Computed values

Be1 Cd1 O2 [Pna2$_1$, No. 33] (calculated at 300 K) was studied in r²SCAN, where its phononic part of the thermal conductivity equals 7.9 W/mK, its κ$_L$ (isotopically pure) equals 8.2 W/mK, its κ$_{lat}$ (grain size 100 nm) equals 4.8 W/mK, its thermal diffusivity due to phonons equals 2.9 mm²/s, its ρc_v equals 2.76 MJ/(m³ K) and its C$_v$-weighted anharmonic phonon linewidth as % of frequency equals 1.5.

Ag1 As1 F6 Hg1 [P312, No. 149] was studied in r²SCAN+rVV10, where its formation energy from the elements equals -1.83 eV per atom.